First-principles data

| Formula | Symmetry | Method | Remark | Bulk-to-shear modulus ratio | Speed of sound (longitudinal) [km s⁻¹] | vt [km s⁻¹] | Average speed of sound [km s⁻¹] | Debye temperature [K] | κ_min [W/mK] |
|---|---|---|---|---|---|---|---|---|---|
| InCu4La | F-43m | r2SCAN meta-GGA | - | 2.50 | 4.27 | 2.18 | 2.44 | 285 | 0.74 |
| ZnNiAl4O8 | R3m | r2SCAN+U | - | 2.57 | 8.43 | 4.27 | 4.78 | 674 | 2.1 |
| AgS4 | C2/m | r2SCAN+rVV10 | metallic, and in good metals electrons carry most of the heat | 2.20 | 3.79 | 2.02 | 2.26 | 234 | 0.53 |
| FeVO4 | P-1 | r2SCAN+U+rVV10 | - | 1.86 | 6.27 | 3.51 | 3.90 | 513 | 1.4 |